Computed values

With HSE06+SOC, we obtain for conduction electrons in La5AgS8 (space group I-4) a thermopower at 900 K for a doping level of 1e+18 cm⁻³ of -621 μV K⁻¹, a thermopower at 900 K for a doping level of 1e+19 cm⁻³ of -424 μV K⁻¹, a thermopower at 900 K for a doping level of 1e+20 cm⁻³ of -237 μV K⁻¹ and a thermopower at 900 K for a doping level of 1e+21 cm⁻³ of -108 μV K⁻¹.

Calculations on conduction electrons in barium hexafluorostannate (space group R-3) with HSE06+SOC yield a thermopower at 900 K for a doping level of 1e+18 cm⁻³ of -576 μV K⁻¹, a thermopower at 900 K for a doping level of 1e+19 cm⁻³ of -378 μV K⁻¹, a thermopower at 900 K for a doping level of 1e+20 cm⁻³ of -191 μV K⁻¹ and a thermopower at 900 K for a doping level of 1e+21 cm⁻³ of -57 μV K⁻¹.

With r2SCAN+SOC, we obtain for p-type conduction in Ca3SeS2 (space group P-3m1) a thermopower at 900 K for a doping level of 1e+18 cm⁻³ of 658 μV K⁻¹, a thermopower at 900 K for a doping level of 1e+19 cm⁻³ of 461 μV K⁻¹, a thermopower at 900 K for a doping level of 1e+20 cm⁻³ of 272 μV K⁻¹ and a thermopower at 900 K for a doping level of 1e+21 cm⁻³ of 119 μV K⁻¹.

Calculations on p-type conduction in Ba3HfSn2O9 (space group P-3m1) with r2SCAN+SOC yield a thermopower at 900 K for a doping level of 1e+18 cm⁻³ of 836 μV K⁻¹, a thermopower at 900 K for a doping level of 1e+19 cm⁻³ of 638 μV K⁻¹, a thermopower at 900 K for a doping level of 1e+20 cm⁻³ of 440 μV K⁻¹ and a thermopower at 900 K for a doping level of 1e+21 cm⁻³ of 242 μV K⁻¹.

With r2SCAN+SOC, we obtain for conduction electrons in cryolite-type potassium hexafluoroyttrate (space group P21/c) a thermopower at 900 K for a doping level of 1e+18 cm⁻³ of -567 μV K⁻¹, a thermopower at 900 K for a doping level of 1e+19 cm⁻³ of -370 μV K⁻¹ and a thermopower at 900 K for a doping level of 1e+20 cm⁻³ of -183 μV K⁻¹.

With r2SCAN+SOC, we obtain for conduction electrons in K2SrBe2F8 (space group R-3m) a thermopower at 900 K for a doping level of 1e+18 cm⁻³ of -564 μV K⁻¹, a thermopower at 900 K for a doping level of 1e+19 cm⁻³ of -367 μV K⁻¹ and a thermopower at 900 K for a doping level of 1e+20 cm⁻³ of -180 μV K⁻¹.

Calculations on conduction electrons in BaLa2In2S7 (space group Pbam) with r2SCAN+SOC yield a thermopower at 900 K for a doping level of 1e+18 cm⁻³ of -498 μV K⁻¹, a thermopower at 900 K for a doping level of 1e+19 cm⁻³ of -305 μV K⁻¹ and a thermopower at 900 K for a doping level of 1e+20 cm⁻³ of -149 μV K⁻¹.

With r2SCAN+SOC, we obtain for p-type conduction in BaVO3Cl (space group Pnma) a thermopower at 900 K for a doping level of 1e+18 cm⁻³ of 788 μV K⁻¹, a thermopower at 900 K for a doping level of 1e+19 cm⁻³ of 589 μV K⁻¹, a thermopower at 900 K for a doping level of 1e+20 cm⁻³ of 391 μV K⁻¹ and a thermopower at 900 K for a doping level of 1e+21 cm⁻³ of 191 μV K⁻¹.

With r2SCAN+SOC, we obtain for conduction electrons in BWO (space group Cmc21) a thermopower at 900 K for a doping level of 1e+18 cm⁻³ of -646 μV K⁻¹, a thermopower at 900 K for a doping level of 1e+19 cm⁻³ of -448 μV K⁻¹ and a thermopower at 900 K for a doping level of 1e+20 cm⁻³ of -252 μV K⁻¹.

Calculations on p-type conduction in Sr6Se5S (space group C2/m) with HSE06+SOC yield a thermopower at 900 K for a doping level of 1e+18 cm⁻³ of 657 μV K⁻¹, a thermopower at 900 K for a doping level of 1e+19 cm⁻³ of 459 μV K⁻¹, a thermopower at 900 K for a doping level of 1e+20 cm⁻³ of 266 μV K⁻¹ and a thermopower at 900 K for a doping level of 1e+21 cm⁻³ of 110 μV K⁻¹.

Calculations on p-type conduction in LaSnSbO6 (space group P312) with HSE06+SOC yield a thermopower at 900 K for a doping level of 1e+18 cm⁻³ of 866 μV K⁻¹, a thermopower at 900 K for a doping level of 1e+19 cm⁻³ of 668 μV K⁻¹, a thermopower at 900 K for a doping level of 1e+20 cm⁻³ of 469 μV K⁻¹ and a thermopower at 900 K for a doping level of 1e+21 cm⁻³ of 271 μV K⁻¹.

With HSE06+SOC, we obtain for holes in Rb2HgSnTe4 (space group I-42m) a thermopower at 900 K for a doping level of 1e+18 cm⁻³ of 620 μV K⁻¹, a thermopower at 900 K for a doping level of 1e+19 cm⁻³ of 491 μV K⁻¹, a thermopower at 900 K for a doping level of 1e+20 cm⁻³ of 296 μV K⁻¹ and a thermopower at 900 K for a doping level of 1e+21 cm⁻³ of 116 μV K⁻¹.

Calculations on p-type conduction in Ag2BiO3 (space group Pnn2) with r2SCAN+SOC (remark: The undoped crystal's own electrons and holes change the coefficient by 10 μV/K or more up to 10¹⁹ per cm³ at 900 K, and the second set's often at heavier doping and lower temperature too. Those values hang on the gap, and on giving electrons and holes the same relaxation time. r2SCAN usually makes a gap too narrow. HSE06 gives these bands a gap of 1.50 eV) yield a thermopower at 900 K for a doping level of 1e+18 cm⁻³ of 367 μV K⁻¹, a thermopower at 900 K for a doping level of 1e+19 cm⁻³ of 496 μV K⁻¹, a thermopower at 900 K for a doping level of 1e+20 cm⁻³ of 320 μV K⁻¹ and a thermopower at 900 K for a doping level of 1e+21 cm⁻³ of 152 μV K⁻¹.

Calculations on holes in Na3Bi (space group Fm-3m) with r2SCAN+SOC (remark: The undoped crystal's own electrons and holes change the coefficient by 10 μV/K or more up to 10¹⁹ per cm³ at 300 K, up to 10²⁰ at 600 K and up to 10²⁰ at 900 K, and the second set's often at heavier doping and lower temperature too. Those values, of which some even have their sign reversed, hang on the gap, and on giving electrons and holes the same relaxation time. r2SCAN can close a real gap. HSE06 gives these bands no gap) yield a thermopower at 900 K for a doping level of 1e+18 cm⁻³ of -79 μV K⁻¹, a thermopower at 900 K for a doping level of 1e+19 cm⁻³ of -42 μV K⁻¹, a thermopower at 900 K for a doping level of 1e+20 cm⁻³ of 191 μV K⁻¹ and a thermopower at 900 K for a doping level of 1e+21 cm⁻³ of 127 μV K⁻¹.

With HSE06+SOC, we obtain for p-type conduction in barium orthoborate (space group R-3c) (remark: The holes are so heavy that they may hop rather than move in bands, which the calculation assumes) a thermopower at 900 K for a doping level of 1e+18 cm⁻³ of 922 μV K⁻¹, a thermopower at 900 K for a doping level of 1e+19 cm⁻³ of 723 μV K⁻¹, a thermopower at 900 K for a doping level of 1e+20 cm⁻³ of 525 μV K⁻¹ and a thermopower at 900 K for a doping level of 1e+21 cm⁻³ of 324 μV K⁻¹.

With HSE06+SOC, we obtain for conduction electrons in Al17O21N3 (space group P1) a thermopower at 900 K for a doping level of 1e+18 cm⁻³ of -514 μV K⁻¹, a thermopower at 900 K for a doping level of 1e+19 cm⁻³ of -318 μV K⁻¹ and a thermopower at 900 K for a doping level of 1e+20 cm⁻³ of -140 μV K⁻¹.

With r2SCAN+SOC, we obtain for p-type conduction in MgZn2BeO4 (space group I-42m) a thermopower at 900 K for a doping level of 1e+18 cm⁻³ of 835 μV K⁻¹, a thermopower at 900 K for a doping level of 1e+19 cm⁻³ of 637 μV K⁻¹, a thermopower at 900 K for a doping level of 1e+20 cm⁻³ of 440 μV K⁻¹ and a thermopower at 900 K for a doping level of 1e+21 cm⁻³ of 250 μV K⁻¹.

With r2SCAN+SOC, we obtain for conduction electrons in Zn2SnGeN4 (space group Pmn21) a thermopower at 900 K for a doping level of 1e+18 cm⁻³ of -390 μV K⁻¹, a thermopower at 900 K for a doping level of 1e+19 cm⁻³ of -204 μV K⁻¹ and a thermopower at 900 K for a doping level of 1e+20 cm⁻³ of -74 μV K⁻¹.

With r2SCAN+SOC, we obtain for conduction electrons in perovskite LiNiH3 (remark: The undoped crystal's own electrons and holes change the coefficient by 10 μV/K or more up to 10²¹ per cm³ at 300 K, up to 10²¹ at 600 K and up to 10²¹ at 900 K, and the second set's often at heavier doping and lower temperature too. Those values hang on the overlap, and on giving electrons and holes the same relaxation time. r2SCAN can close a real gap. HSE06 gives these bands no gap) a thermopower at 900 K for a doping level of 1e+18 cm⁻³ of -5 μV K⁻¹, a thermopower at 900 K for a doping level of 1e+19 cm⁻³ of -5 μV K⁻¹, a thermopower at 900 K for a doping level of 1e+20 cm⁻³ of -5 μV K⁻¹ and a thermopower at 900 K for a doping level of 1e+21 cm⁻³ of -5 μV K⁻¹.

With r2SCAN+SOC, we obtain for holes in MgTa2O6 (space group P321) a thermopower at 900 K for a doping level of 1e+18 cm⁻³ of 863 μV K⁻¹, a thermopower at 900 K for a doping level of 1e+19 cm⁻³ of 664 μV K⁻¹, a thermopower at 900 K for a doping level of 1e+20 cm⁻³ of 466 μV K⁻¹ and a thermopower at 900 K for a doping level of 1e+21 cm⁻³ of 266 μV K⁻¹.

Calculations on conduction electrons in Ag2CdGeTe3Se (space group Cm) with r2SCAN+SOC (remark: The undoped crystal's own electrons and holes change the coefficient by 10 μV/K or more up to 10¹⁹ per cm³ at 600 K and up to 10¹⁹ at 900 K, and the second set's often at heavier doping and lower temperature too. Those values hang on the gap, and on giving electrons and holes the same relaxation time. r2SCAN usually makes a gap too narrow. HSE06 gives these bands a gap of 0.50 eV) yield a thermopower at 900 K for a doping level of 1e+18 cm⁻³ of -90 μV K⁻¹, a thermopower at 900 K for a doping level of 1e+19 cm⁻³ of -149 μV K⁻¹ and a thermopower at 900 K for a doping level of 1e+20 cm⁻³ of -157 μV K⁻¹.

Calculations on p-type conduction in K3SiTe3 (space group C2/m) with r2SCAN+SOC yield a thermopower at 900 K for a doping level of 1e+18 cm⁻³ of 674 μV K⁻¹, a thermopower at 900 K for a doping level of 1e+19 cm⁻³ of 476 μV K⁻¹, a thermopower at 900 K for a doping level of 1e+20 cm⁻³ of 282 μV K⁻¹ and a thermopower at 900 K for a doping level of 1e+21 cm⁻³ of 108 μV K⁻¹.

Calculations on p-type conduction in Ge3Se2S (space group C2/m) with r2SCAN+SOC (remark: The undoped crystal's own electrons and holes change the coefficient by 10 μV/K or more up to 10¹⁸ per cm³ at 300 K, up to 10¹⁹ at 600 K and up to 10¹⁹ at 900 K, and the second set's often at heavier doping and lower temperature too. Those values hang on the overlap, and on giving electrons and holes the same relaxation time. r2SCAN can close a real gap. HSE06 gives these bands a gap of 0.15 eV) yield a thermopower at 900 K for a doping level of 1e+18 cm⁻³ of 48 μV K⁻¹, a thermopower at 900 K for a doping level of 1e+19 cm⁻³ of 87 μV K⁻¹ and a thermopower at 900 K for a doping level of 1e+20 cm⁻³ of 129 μV K⁻¹.

With r2SCAN+SOC, we obtain for electrons in Bi3O3(AsO4) (space group R3m) a thermopower at 900 K for a doping level of 1e+18 cm⁻³ of -733 μV K⁻¹, a thermopower at 900 K for a doping level of 1e+19 cm⁻³ of -535 μV K⁻¹, a thermopower at 900 K for a doping level of 1e+20 cm⁻³ of -337 μV K⁻¹ and a thermopower at 900 K for a doping level of 1e+21 cm⁻³ of -141 μV K⁻¹.